When InAl₅P₄As₂ (space group Cm) is calculated with DFT-PBEsol, the cell volume (Z = 2) is 528.9 Å³.
We ran DFT-PBEsol on SnKSe₃ (space group P1̄) and found that its cell volume is 310.3 Å³ and its number of formula units Z is 2.
We ran MACE-MPA-0 (machine-learned potential) on L12-ordered PtFe₃ and found that its volume of the conventional unit cell (4 atoms) is 52.34 Å³.
We ran DFT (r2SCAN) on Cs2Cd6As5 (space group I4/mmm) and found that its conventional cell volume is 750.6 Å³ and its number of formula units Z is 2.
We ran DFT-PBEsol on MgLi₂SiTe₄ (space group I4̄) and found that its unit cell volume (Z = 2) is 482.4 Å³.
We ran SevenNet-l3i5 (machine-learned potential) on PdMn (space group P6̄m2) (remark: not the ground state) and found that its unit cell volume (Z = 1) is 26.67 Å³ and its volume per atom is 13.34 Å³.
When USb2 (space group P4/nmm) is calculated with PET-OMat-S (machine-learned potential) (remark: not the ground state), the volume of the unit cell is 162.1 Å³ and the number of atoms in the cell is 6.
When CuMoNbZr (space group F4̄3m) is calculated with MACE-MPA-0 (machine-learned potential), the unit cell volume is 270.2 Å³ and the number of atoms in the cell is 16.
We ran DFT-PBE on Sr3EuSi8 (space group R32) and found that its unit cell volume (hexagonal axes) is 835.0 Å³, its number of formula units Z is 3 and its volume per atom is 23.19 Å³.
When CaGeSeO₆ (space group P312) is calculated with DFT (r2SCAN), the unit cell volume (Z = 1) is 104.4 Å³.
When PbB₂S₃F₂ (space group P31m) is calculated with optB86b-vdW, the volume of the unit cell (Z = 1) is 132.6 Å³ and the volume per atom is 16.58 Å³.
When SnCo₃Hf₃Sb₂ (space group Imm2) is calculated with DFT (r2SCAN), the unit cell volume (Z = 2) is 331.9 Å³ and the volume per atom is 18.44 Å³.